Simulation summary

DFT-r2SCAN predicts that calcium lanthanum copper silicide (CaLaCuSi3) (space group Fmmm) has an energy above hull of 1 meV/atom, a cohesive energy of 4.67 eV/atom, a states at Fermi level of 0.40 per eV per atom, an unenhanced Sommerfeld coefficient of 5.58 mJ/(mol K²) and a density of 4.34 g/cm³. DFT-r2SCAN gives intermetallic ScAu3 (space group Pmmn) an energy above hull of 10 meV/atom, a cohesive energy of 4.26 eV/atom, a states at Fermi level of 0.38 per eV per atom, an unenhanced Sommerfeld coefficient of 3.60 mJ/(mol K²), a density of 14.72 g/cm³ and a formation energy with spin-orbit coupling of -0.699 eV/atom. PBEsol+DMFT predicts that the (001) surface of Rh2Ni3 (space group Immm) (6.4 Å film) has an electronic heat capacity coefficient γ of 60.45 mJ/(mol K²). DFT-r2SCAN predicts that intermetallic Nb5W2 (space group I4/mmm) has an energy above hull of 19 meV/atom, a cohesive energy of 6.89 eV/atom, a states at Fermi level of 0.97 per eV per atom, an unenhanced Sommerfeld coefficient of 16.10 mJ/(mol K²), a density of 11.42 g/cm³ and a formation energy with spin-orbit coupling of -0.008 eV/atom. DFT-r2SCAN gives intermetallic LaNiAuGa2 (space group P4/nmm) an energy above hull of 43 meV/atom, a cohesive energy of 4.20 eV/atom, a states at Fermi level of 0.61 per eV per atom, an unenhanced Sommerfeld coefficient of 7.15 mJ/(mol K²), a density of 9.34 g/cm³ and a formation energy with spin-orbit coupling of -0.670 eV/atom. DFT-r2SCAN gives intermetallic Pd6PtCu2 (space group P42/mnm) an energy above hull of 18 meV/atom, a cohesive energy of 4.29 eV/atom, a states at Fermi level of 0.97 per eV per atom, an unenhanced Sommerfeld coefficient of 20.61 mJ/(mol K²), a density of 12.39 g/cm³ and a formation energy with spin-orbit coupling of -0.056 eV/atom. DFT-r2SCAN gives cobalt nickel gallium nitride (Co2NiGaN) (space group P4/mmm) an energy above hull of 189 meV/atom, a cohesive energy of 4.43 eV/atom, a states at Fermi level of 0.42 per eV per atom, an unenhanced Sommerfeld coefficient of 4.90 mJ/(mol K²) and a density of 8.32 g/cm³. PBEsol+DMFT gives intermetallic Hf3Pd2Al3 (space group P-62m) (-1% [1-100] uniaxial strain) an electronic heat capacity coefficient γ of 11.424 mJ/(mol K²). PBEsol+DMFT gives intermetallic Cr2Rh3 (space group I4/mmm) an electronic heat capacity coefficient γ of 16.430 mJ/(mol K²). PBEsol+DMFT predicts that intermetallic NbSn2 (space group I4/mmm) has an electronic heat capacity coefficient γ of 2.940 mJ/(mol K²). r2SCAN+rVV10 predicts that uranium vanadium selenide (UV2Se6) (space group C2/m) has an energy above hull of 88 meV/atom, a cohesive energy of 4.58 eV/atom, a states at Fermi level of 0.56 per eV per atom, an unenhanced Sommerfeld coefficient of 11.88 mJ/(mol K²), a density of 6.14 g/cm³ and a formation energy with spin-orbit coupling of -1.034 eV/atom. r2SCAN+rVV10 gives amorphous silicon lanthanum oxide (La/(Si+La) = 0.17) (remark: a learned potential made the glass) a vibrational entropy at 300 K of 1.92 k_B per atom and a zero-point energy of 96.6 meV/atom.